According to a dielectric-dependent hybrid + spin-orbit coupling, the junction between β-Ga1.5Al0.5O3 and β-In0.5Al0.5GaO3 (substrate: β-Ga2O3(010)) has a conduction-band edge of the second layer above that of the first layer of -0.591 eV, a calculated band gap E_g of the first layer of 5.440 eV and a calculated band gap E_g of the second layer of 4.691 eV.